Computed values

At the r2SCAN shifted to the HSE06 gap level, KAgGaF6 (C2) shows a RI (long-wavelength limit) of 1.48, an ion-clamped dielectric constant of 2.20, a refractive index at a wavelength of 589 nm of 1.51, an optical anisotropy Δn in the long-wavelength limit of 0.149, a Δn(589 nm) of 0.180 and a constringence of 15.
According to r2SCAN+U+rVV10 shifted to the HSE06 gap, CsNpVBr6 (P312) has a RI (long-wavelength limit) of 1.71, an ion-clamped dielectric constant of 2.91, a refractive index at a wavelength of 589 nm of 1.73, an optical anisotropy Δn in the long-wavelength limit of 0.037, a Δn(589 nm) of 0.044 and a constringence of 35.
According to r2SCAN+rVV10 shifted to the HSE06 gap, K6H4S (Cmcm, #63) has a RI (long-wavelength limit) of 1.67, an ion-clamped dielectric constant of 2.78, a refractive index at a wavelength of 589 nm of 1.72, an optical anisotropy Δn in the long-wavelength limit of 0.029, a Δn(589 nm) of 0.040 and a constringence of 16.
According to r2SCAN shifted to the HSE06 gap, Na5LiO2Se (P4/mmm) has a RI (long-wavelength limit) of 1.77, an ion-clamped dielectric constant of 3.12, a refractive index at a wavelength of 589 nm of 1.89, an optical anisotropy Δn in the long-wavelength limit of 0.009, a Δn(589 nm) of 0.039 and a threshold energy for direct absorption of 1 per micrometer of 2.37 eV.
According to r2SCAN+U shifted to the HSE06 gap, TiCoBi2O6 (P2_1/c, #14) has a RI (long-wavelength limit) of 2.54, an ion-clamped dielectric constant of 6.44, a refractive index at a wavelength of 589 nm of 2.67, an optical anisotropy Δn in the long-wavelength limit of 0.038, a Δn(589 nm) of 0.045 and a constringence of 15.
According to r2SCAN+rVV10 shifted to the HSE06 gap, AuIrTe2 (R-3m) has a RI (long-wavelength limit) of 3.38, an ion-clamped dielectric constant of 11.4, a refractive index at a wavelength of 589 nm of 4.61, an optical anisotropy Δn in the long-wavelength limit of 0.307, a Δn(589 nm) of 0.881 and a threshold energy for direct absorption of 1 per micrometer of 1.94 eV.
At the r2SCAN shifted to the HSE06 gap level, CsKGa2H8 (R-3) shows a RI (long-wavelength limit) of 1.59, an ion-clamped dielectric constant of 2.54, a refractive index at a wavelength of 589 nm of 1.62, an optical anisotropy Δn in the long-wavelength limit of 0.005, a Δn(589 nm) of 0.005 and a constringence of 32.
According to r2SCAN shifted to the HSE06 gap, Nd2TeO6 (P2_12_12_1, #19) has a RI (long-wavelength limit) of 1.91, an ion-clamped dielectric constant of 3.63, a refractive index at a wavelength of 589 nm of 1.93, an optical anisotropy Δn in the long-wavelength limit of 0.018, a Δn(589 nm) of 0.019 and a constringence of 46.
According to r2SCAN shifted to the HSE06 gap + SOC, PbCsI2Br (I4/mcm, #140) has a RI (long-wavelength limit) of 2.35, an ion-clamped dielectric constant of 5.51, a refractive index at a wavelength of 589 nm of 2.68, an optical anisotropy Δn in the long-wavelength limit of 0.187, a Δn(589 nm) of 0.303 and a threshold energy for direct absorption of 1 per micrometer of 1.09 eV.
According to r2SCAN shifted to the HSE06 gap + SOC, HgBi4SeS6 (C2/m, #12) has a RI (long-wavelength limit) of 3.77, an ion-clamped dielectric constant of 14.2, a refractive index at a wavelength of 589 nm of 4.42, an optical anisotropy Δn in the long-wavelength limit of 0.590, a Δn(589 nm) of 0.411 and a threshold energy for direct absorption of 1 per micrometer of 0.99 eV.
At the r2SCAN+U+rVV10 shifted to the HSE06 gap level, FeK3Cl5 (I422, #97) shows a RI (long-wavelength limit) of 1.65, an ion-clamped dielectric constant of 2.72, a refractive index at a wavelength of 589 nm of 1.67, an optical anisotropy Δn in the long-wavelength limit of 0.014, a Δn(589 nm) of 0.016 and a constringence of 40.
According to r2SCAN+rVV10 shifted to the HSE06 gap, CeRb2Br2Cl4 (I4/mmm, #139) has a RI (long-wavelength limit) of 1.81, an ion-clamped dielectric constant of 3.29, a refractive index at a wavelength of 589 nm of 1.89, an optical anisotropy Δn in the long-wavelength limit of 0.051, a Δn(589 nm) of 0.075 and a constringence of 12.
According to r2SCAN shifted to the HSE06 gap, AmCs2O4 (I4/mmm, #139) has a RI (long-wavelength limit) of 2.16, an ion-clamped dielectric constant of 4.66, a refractive index at a wavelength of 589 nm of 2.59, an optical anisotropy Δn in the long-wavelength limit of 0.320, a Δn(589 nm) of 1.368 and a threshold energy for direct absorption of 1 per micrometer of 1.87 eV.
At the r2SCAN+U+rVV10 shifted to the HSE06 gap level, KLiMnI4 (I-4) shows a RI (long-wavelength limit) of 1.86, an ion-clamped dielectric constant of 3.45, a refractive index at a wavelength of 589 nm of 1.91, an optical anisotropy Δn in the long-wavelength limit of 0.096, a Δn(589 nm) of 0.109 and a constringence of 22.
At the r2SCAN+U shifted to the HSE06 gap level, Cr2Si2O7 (C2/m, #12) shows a RI (long-wavelength limit) of 1.86, an ion-clamped dielectric constant of 3.48, a refractive index at a wavelength of 589 nm of 1.90, an optical anisotropy Δn in the long-wavelength limit of 0.100, a Δn(589 nm) of 0.110 and a constringence of 37.
At the r2SCAN shifted to the HSE06 gap level, SnScTlF6 (P3, #143) shows a RI (long-wavelength limit) of 1.70, an ion-clamped dielectric constant of 2.90, a refractive index at a wavelength of 589 nm of 1.73, an optical anisotropy Δn in the long-wavelength limit of 0.051, a Δn(589 nm) of 0.056 and a constringence of 33.